DFT results

Task: estimate the PET-OMat-S+D3(BJ) (machine-learned potential) result for Cs2KP (Fm-3m).
Answer: unit-cell volume (Z = 4) 602.0 Å³ and volume per atom 37.62 Å³

Task: estimate the r2SCAN result for Co3Ir3Mn3Pb2Si (Imm2).
Answer: unit-cell volume (Z = 2) 346.5 Å³

Task: estimate the PBEsol result for LaSi2Y (Amm2).
Answer: unit-cell volume (16 atoms) 368.6 Å³ and volume per atom 23.04 Å³

Q: What does r2SCAN give for B2 PdAl (Pm-3m)?
A: The unit-cell volume is 28.43 Å³ and the number of atoms in the cell is 2.

Task: estimate the HSE06 result for ScAlBr6 (Fm-3m).
Answer: unit-cell volume (32 atoms) 1081 Å³

Task: estimate the MACE-MPA-0 (machine-learned potential) result for AlGePr (I4_1md).
Answer: unit-cell volume (Z = 4) 274.1 Å³

Q: What does r2SCAN+rVV10 give for LaSc2Te4 (Pnma)?
A: The unit-cell volume is 830.5 Å³ and the number of atoms in the cell is 28.

Task: estimate the r2SCAN result for O6PbSrTi2 (Pmm2).
Answer: unit-cell volume (Z = 1) 123.2 Å³

Task: estimate the r2SCAN+rVV10 result for CuI4K (Cm).
Answer: unit-cell volume 459.4 Å³ and number of formula units Z 2

Task: estimate the HSEsol result for Ga2SeS (P63mc).
Answer: unit-cell volume (8 atoms) 189.5 Å³ and volume per atom 23.69 Å³

Task: estimate the r2SCAN+U result for A-site ordered spinel Cr4GaLiO8.
Answer: unit-cell volume 563.4 Å³ and number of formula units Z 4

Q: What does PBEsol give for Al5IrPt4 (P4/mmm)?
A: The unit-cell volume is 141.4 Å³ and the number of formula units Z is 1.